First-principles data

r²SCAN predicts that a pair made of Ni in an interstitial position and a N substitutional in Si (remark: the host may rearrange around N_Si–Ni_i(-1)) has an E<sub>b</sub> (positive if bound) for N<sub>Si</sub>[-] + Ni<sub>i</sub>[0] -> (N<sub>Si</sub>–Ni<sub>i</sub>)[-] of 0.95 eV.

HSE predicts that a pair made of H in an interstitial position and Ti substituting for Al in α-Al<sub>2</sub>O<sub>3</sub> has an E<sub>b</sub> (positive if bound) for Fermi energy at the valence band edge of -0.40 eV, an E<sub>b</sub> (positive if bound) for Fermi energy at mid-gap of 0.11 eV, an E<sub>b</sub> (positive if bound) for Fermi energy at the conduction band edge of 0.45 eV and an E<sub>b</sub> (positive if bound) for neutral pair from neutral constituents of 2.01 eV.

HSE predicts that a pair made of the Ga self-interstitial and N substituting for O in monoclinic Ga<sub>2</sub>O<sub>3</sub> has an E<sub>b</sub> (positive if bound) for N<sub>O</sub>[-] + Ga<sub>i</sub>[3+] -> (N<sub>O</sub>–Ga<sub>i</sub>)[2+] of 2.22 eV and an E<sub>b</sub> (positive if bound) for N<sub>O</sub>[-] + Ga<sub>i</sub>[+] -> (N<sub>O</sub>–Ga<sub>i</sub>)[0] of 1.05 eV.

HSE gives Sn on Ge's site next to interstitial Li in diamond-cubic Ge in Fd-3m an E<sub>b</sub> (positive if bound) for Fermi energy at the valence band edge of 0.03 eV, an E<sub>b</sub> (positive if bound) for Fermi energy at mid-gap of 0.03 eV, an E<sub>b</sub> (positive if bound) for Fermi energy at the conduction band edge of 0.03 eV and an E<sub>b</sub> (positive if bound) for neutral pair from neutral constituents of 0.03 eV.

r²SCAN gives a pair made of Y substituting for Zr and Mg substituting for Zr in monoclinic O<sub>2</sub>Zr an E<sub>b</sub> (positive if bound) for Mg<sub>Zr</sub>[0] + Y<sub>Zr</sub>[-] -> (Mg<sub>Zr</sub>–Y<sub>Zr</sub>)[-] of 0.22 eV and an E<sub>b</sub> (positive if bound) for Mg<sub>Zr</sub>[2-] + Y<sub>Zr</sub>[-] -> (Mg<sub>Zr</sub>–Y<sub>Zr</sub>)[3-] of -0.25 eV.

HSE predicts that a pair made of Nb substituting for Hf and La substituting for Hf in monoclinic HfO<sub>2</sub> in #14 (remark: the host may rearrange around La_Hf(+2)) has an E<sub>b</sub> (positive if bound) for Fermi level at the host's own trapped hole's level of 0.01 eV.

HSE predicts that a pair made of H in an interstitial position and a missing Si atom in alpha-quartz O<sub>2</sub>Si in #154 (remark: v_Si–H_i(-1) may not be converged; the host may rearrange around v_Si(-2)) has an E<sub>b</sub> (positive if bound) for v<sub>Si</sub>[2-] + H<sub>i</sub>[+] -> (v<sub>Si</sub>–H<sub>i</sub>)[-] of 4.63 eV.

HSE gives a pair made of Si substituting for B and Si substituting for B in cubic BN in #216 an E<sub>b</sub> (positive if bound) for Fermi energy at the valence band edge of -0.87 eV, an E<sub>b</sub> (positive if bound) for Fermi energy at mid-gap of -0.87 eV, an E<sub>b</sub> (positive if bound) for Fermi energy at the conduction band edge of 2.07 eV and an E<sub>b</sub> (positive if bound) for neutral pair from neutral constituents of 2.25 eV.

HSE gives a pair made of P substituting for Si and B substituting for Si in zinc-blende GeSi in #216 (alloy in an ordered configuration) (remark: B_Si–P_Si(0) can rearrange into a lower defect; B_Si(-1) can rearrange into a lower defect; P_Si(+1) can rearrange into a lower defect) an E<sub>b</sub> (positive if bound) for B<sub>Si</sub>[-] + P<sub>Si</sub>[+] -> (B<sub>Si</sub>–P<sub>Si</sub>)[0] of 0.31 eV.

HSE predicts that Ga on Hf's site next to Sr on Hf's site in HfZrO4 in Pc (an ordered alloy) (remark: some electrons of Ga_Hf(-3) may be the host's own; the host may rearrange around Ga_Hf(-3)) has an E<sub>b</sub> (positive if bound) for Fermi energy at the conduction band edge of -0.51 eV.

HSE predicts that a pair made of a missing N atom and O substituting for N in β-N<sub>4</sub>Si<sub>3</sub> in #176 has an E<sub>b</sub> (positive if bound) for O<sub>N</sub>[+] + v<sub>N</sub>[+] -> (O<sub>N</sub>–v<sub>N</sub>)[2+] of -0.31 eV and an E<sub>b</sub> (positive if bound) for O<sub>N</sub>[+] + v<sub>N</sub>[-] -> (O<sub>N</sub>–v<sub>N</sub>)[0] of 1.54 eV.

HSE predicts that a pair made of Zn substituting for Ga and B substituting for Ga in GaN has an E<sub>b</sub> (positive if bound) for B<sub>Ga</sub>[0] + Zn<sub>Ga</sub>[0] -> (B<sub>Ga</sub>–Zn<sub>Ga</sub>)[0] of 0.32 eV and an E<sub>b</sub> (positive if bound) for B<sub>Ga</sub>[0] + Zn<sub>Ga</sub>[-] -> (B<sub>Ga</sub>–Zn<sub>Ga</sub>)[-] of 0.11 eV.